According to r²SCAN, Sc3Zr (Pmm2) has an energy above the convex hull of 26 meV/atom, an atomisation energy per atom of 4.42 eV/atom, an electronic DOS g(E_F) of 1.18 per eV per atom, an unrenormalised electronic heat capacity coefficient of 11.08 mJ/(mol K²) and a mass density of 3.86 g/cm^3.
At the r²SCAN level, Ti4SnC2As (P-6m2) shows an energy above the convex hull of 20 meV/atom, an atomisation energy per atom of 5.93 eV/atom, an electronic DOS g(E_F) of 0.29 per eV per atom, an unrenormalised electronic heat capacity coefficient of 5.52 mJ/(mol K²), a mass density of 6.03 g/cm^3 and a ΔE_f with SOC of -0.914 eV/atom.
At the r²SCAN level, LaFe9Al2 (P4/mbm) shows an energy above the convex hull of 129 meV/atom, an atomisation energy per atom of 4.44 eV/atom, an electronic DOS g(E_F) of 0.79 per eV per atom, an unrenormalised electronic heat capacity coefficient of 22.4 mJ/(mol K²) and a mass density of 6.68 g/cm^3.
According to r²SCAN, Sc2FePd (P4/mmm) has an energy above the convex hull of 100 meV/atom, an atomisation energy per atom of 4.64 eV/atom, an electronic DOS g(E_F) of 0.90 per eV per atom, an unrenormalised electronic heat capacity coefficient of 8.48 mJ/(mol K²) and a mass density of 6.13 g/cm^3.
At the r²SCAN level, NiCu5 (Cmmm) shows an energy above the convex hull of 14 meV/atom, an atomisation energy per atom of 4.01 eV/atom, an electronic DOS g(E_F) of 0.35 per eV per atom, an unrenormalised electronic heat capacity coefficient of 4.98 mJ/(mol K²) and a mass density of 9.28 g/cm^3.
According to r²SCAN, Nb6FeRh (Pm-3) has an energy above the convex hull of 21 meV/atom, an atomisation energy per atom of 6.24 eV/atom, an electronic DOS g(E_F) of 0.88 per eV per atom, an unrenormalised electronic heat capacity coefficient of 16.56 mJ/(mol K²) and a mass density of 8.82 g/cm^3.
According to r²SCAN, ScFeGa3 (Pm-3m) has an energy above the convex hull of 45 meV/atom, an atomisation energy per atom of 3.84 eV/atom, an electronic DOS g(E_F) of 0.40 per eV per atom, an unrenormalised electronic heat capacity coefficient of 4.75 mJ/(mol K²) and a mass density of 6.61 g/cm^3.
At the r²SCAN level, TiMo4Cr (C2/m) shows an energy above the convex hull of 103 meV/atom, an atomisation energy per atom of 5.13 eV/atom, an electronic DOS g(E_F) of 0.55 per eV per atom, an unrenormalised electronic heat capacity coefficient of 7.74 mJ/(mol K²) and a mass density of 8.92 g/cm^3.
According to r²SCAN, ScMg2Au2Zn2 (R-3m) has an energy above the convex hull of 34 meV/atom, an atomisation energy per atom of 2.96 eV/atom, an electronic DOS g(E_F) of 0.40 per eV per atom, an unrenormalised electronic heat capacity coefficient of 6.58 mJ/(mol K²), a mass density of 8.09 g/cm^3 and a ΔE_f with SOC of -0.525 eV/atom.
At the r²SCAN level, Cu2ZrSb2O4Se2 (I4/mmm) shows an energy above the convex hull of 101 meV/atom, an atomisation energy per atom of 4.62 eV/atom, an electronic DOS g(E_F) of 0.008 per eV per atom, an unrenormalised electronic heat capacity coefficient of 0.20 mJ/(mol K²), a mass density of 6.99 g/cm^3 and a ΔE_f with SOC of -1.428 eV/atom.
According to r²SCAN, Hf6RhSn2 (P-62m) has an energy above the convex hull of 0.0 meV/atom, an atomisation energy per atom of 6.07 eV/atom, an electronic DOS g(E_F) of 0.61 per eV per atom, an unrenormalised electronic heat capacity coefficient of 13.05 mJ/(mol K²), a mass density of 12.36 g/cm^3 and a ΔE_f with SOC of -0.501 eV/atom.
According to r²SCAN, YCoZn11 (C2/m) has an energy above the convex hull of 31 meV/atom, an atomisation energy per atom of 2.12 eV/atom, an electronic DOS g(E_F) of 0.36 per eV per atom, an unrenormalised electronic heat capacity coefficient of 11.0 mJ/(mol K²) and a mass density of 7.49 g/cm^3.
According to r²SCAN, MgCu4Ge2 (R-3m) has an energy above the convex hull of 90 meV/atom, an atomisation energy per atom of 3.58 eV/atom, an electronic DOS g(E_F) of 0.31 per eV per atom, an unrenormalised electronic heat capacity coefficient of 5.11 mJ/(mol K²) and a mass density of 6.86 g/cm^3.
According to r²SCAN, CaBi3O6 (R-3) has an energy above the convex hull of 93 meV/atom, an atomisation energy per atom of 4.15 eV/atom, an electronic DOS g(E_F) of 0.25 per eV per atom, an unrenormalised electronic heat capacity coefficient of 5.9 mJ/(mol K²), a mass density of 7.90 g/cm^3 and a ΔE_f with SOC of -1.419 eV/atom.
At the r²SCAN level, Ba4LaPd3O12 (C2/m) shows an energy above the convex hull of 21 meV/atom, an atomisation energy per atom of 4.91 eV/atom, an electronic DOS g(E_F) of 0.43 per eV per atom, an unrenormalised electronic heat capacity coefficient of 20.4 mJ/(mol K²) and a mass density of 6.47 g/cm^3.
According to r²SCAN, Hf4AgIn3 (I4/mmm) has an energy above the convex hull of 44 meV/atom, an atomisation energy per atom of 4.62 eV/atom, an electronic DOS g(E_F) of 0.67 per eV per atom, an unrenormalised electronic heat capacity coefficient of 12.64 mJ/(mol K²), a mass density of 11.64 g/cm^3 and a ΔE_f with SOC of -0.178 eV/atom.
At the r²SCAN level, Hf4C2BiP (P-6m2) shows an energy above the convex hull of 55 meV/atom, an atomisation energy per atom of 6.74 eV/atom, an electronic DOS g(E_F) of 0.41 per eV per atom, an unrenormalised electronic heat capacity coefficient of 7.68 mJ/(mol K²), a mass density of 12.2 g/cm^3 and a ΔE_f with SOC of -0.942 eV/atom.
According to r²SCAN, Zr2RhCu (Amm2) has an energy above the convex hull of 23 meV/atom, an atomisation energy per atom of 5.69 eV/atom, an electronic DOS g(E_F) of 0.84 per eV per atom, an unrenormalised electronic heat capacity coefficient of 7.92 mJ/(mol K²) and a mass density of 8.07 g/cm^3.
According to r²SCAN, SrIn2Ge (P21/m) has an energy above the convex hull of 107 meV/atom, an atomisation energy per atom of 3.00 eV/atom, an electronic DOS g(E_F) of 0.27 per eV per atom, an unrenormalised electronic heat capacity coefficient of 2.52 mJ/(mol K²) and a mass density of 5.73 g/cm^3.
According to r²SCAN, Ca3PdGa3 (C2/m) has an energy above the convex hull of 31 meV/atom, an atomisation energy per atom of 3.32 eV/atom, an electronic DOS g(E_F) of 0.54 per eV per atom, an unrenormalised electronic heat capacity coefficient of 8.82 mJ/(mol K²) and a mass density of 4.36 g/cm^3.
According to r²SCAN, La4CoAl (F-43m) has an energy above the convex hull of 41 meV/atom, an atomisation energy per atom of 4.17 eV/atom, an electronic DOS g(E_F) of 1.01 per eV per atom, an unrenormalised electronic heat capacity coefficient of 14.28 mJ/(mol K²) and a mass density of 6.35 g/cm^3.
At the r²SCAN level, HfNbMn (I4mm) shows an energy above the convex hull of 140 meV/atom, an atomisation energy per atom of 5.30 eV/atom, an electronic DOS g(E_F) of 0.85 per eV per atom, an unrenormalised electronic heat capacity coefficient of 6.03 mJ/(mol K²), a mass density of 10.94 g/cm^3 and a ΔE_f with SOC of 0.036 eV/atom.
At the r²SCAN level, Sc4CoRh2Pd (R-3m) shows an energy above the convex hull of 30 meV/atom, an atomisation energy per atom of 5.30 eV/atom, an electronic DOS g(E_F) of 0.40 per eV per atom, an unrenormalised electronic heat capacity coefficient of 7.44 mJ/(mol K²) and a mass density of 6.84 g/cm^3.
At the r²SCAN level, La11Zn4Al9 (Cmmm) shows an energy above the convex hull of 87 meV/atom, an atomisation energy per atom of 3.76 eV/atom, an electronic DOS g(E_F) of 0.59 per eV per atom, an unrenormalised electronic heat capacity coefficient of 33.4 mJ/(mol K²) and a mass density of 5.37 g/cm^3.